Simulation summary

YGaGe in P3m1 was studied in DFT-r2SCAN, where its bare plasma frequency ω$_{pl}$ equals 2.35 eV, its rms Fermi velocity ⟨v_F²⟩^(1/2) equals 5.91 ×10⁵ m/s, its product of resistivity and mean free path equals 56.1 ×10⁻¹⁶ Ω m², its minimum plasma frequency equals 2.08 eV, its maximum plasma frequency equals 2.47 eV and its ρλ along the most favorable axis equals 52.2 ×10⁻¹⁶ Ω m².